r2SCAN+rVV10 with HSE06 band edges predicts that the Pbam Pb$_{3}$O$_{4}$(110)/Fd$\bar{3}$m Si(111) interface has a valence band offset ΔE$_{v}$ (positive if lower in Si) of -0.91 eV.
r2SCAN+rVV10 with HSE06 band edges gives the Fm$\bar{3}$m PbSe(100)/I4/mmm Ca$_{4}$As$_{2}$O(001) interface a valence band offset ΔE$_{v}$ (positive if lower in Ca$_{4}$As$_{2}$O) of 0.67 eV.
r2SCAN+rVV10 with HSE06 band edges predicts that the Cm ScAl$_{3}$N$_{4}$(010) [wurtzite (11-20)]/P6$_{3}$/mmc WS$_{2}$(0001) interface has a valence band offset ΔE$_{v}$ (positive if lower in WS$_{2}$) of -0.73 eV and a conduction band offset ΔE$_{c}$ (positive if lower in WS$_{2}$) of 2.80 eV.
r2SCAN+rVV10 with HSE06 band edges gives the R$\bar{3}$m Bi$_{2}$GeTe$_{4}$(0001)/Fm$\bar{3}$m CaF$_{2}$(111) interface a valence band offset ΔE$_{v}$ (positive if lower in CaF$_{2}$) of 4.57 eV.
r2SCAN+rVV10 with HSE06 band edges predicts that the Cmcm Sr$_{2}$Ta$_{2}$O$_{7}$(010)/Pnma SnS(100) interface has a valence band offset ΔE$_{v}$ (positive if lower in SnS) of -2.88 eV and a conduction band offset ΔE$_{c}$ (positive if lower in SnS) of 0.248 eV.
r2SCAN+rVV10 with HSE06 band edges predicts that the Pm$\bar{3}$m BaZrO$_{3}$(100)/P4$_{2}$/mmc PtS(001) interface, lattice match 2 has a valence band offset ΔE$_{v}$ (positive if lower in PtS) of -0.416 eV and a conduction band offset ΔE$_{c}$ (positive if lower in PtS) of 2.70 eV.
r2SCAN+rVV10 with HSE06 band edges predicts that the P3m1 CuScS$_{2}$(11$\bar{2}$0)/I$\bar{4}$2d CuAlS$_{2}$(110) interface has a valence band offset ΔE$_{v}$ (positive if lower in CuAlS$_{2}$) of 0.355 eV and a conduction band offset ΔE$_{c}$ (positive if lower in CuAlS$_{2}$) of -0.931 eV.
r2SCAN+rVV10 with HSE06 band edges gives the R$\bar{3}$c TeO$_{3}$(0001)/Pnma BaCu$_{2}$Se$_{2}$(001) interface a valence band offset ΔE$_{v}$ (positive if lower in BaCu$_{2}$Se$_{2}$) of -2.99 eV and a conduction band offset ΔE$_{c}$ (positive if lower in BaCu$_{2}$Se$_{2}$) of -1.53 eV.